Compound; Symmetry; Case; Functional; Remark; Hole mass (harmonic mean over directions) [m_e]
Sn2Zn5S7; R3m; -; HSE06; doubtful: the gap is so narrow that the bands may be inverted; 2.366
AlGaNb₂O₈; Cm, No. 8; uniaxially strained by -0.5% along [001]; r2SCAN; doubtful; 2.648